crystal  symmetry  case  functional  density of states within about 0.4 eV of the Fermi level [states/eV per atom]
Sc<sub>6</sub>PAs<sub>5</sub>  C2/m, #12  Te dopant on an As site (Te<sub>As</sub>) (site 3 of 3), 1 of 20 replaced  optPBE-vdW  0.155